Simulation summary

According to PBE, Sc5MnSi4 (space group C2/m) has a volume of the unit cell of 728.0 Å³ and a number of formula units Z of 4. At the PBE level, Li2NiZrS4 (space group P2/m, monoclinic) shows a volume of the unit cell (8 atoms) of 138.8 Å³. At the r²SCAN level, Tl5AtF8 (space group I-4, tetragonal) shows a volume of the unit cell of 600.9 Å³ and a number of atoms in the cell of 28. According to r2SCAN+U, FeIn2AlO6 (space group Ibca, orthorhombic) has a volume of the unit cell (Z = 8) of 904.8 Å³.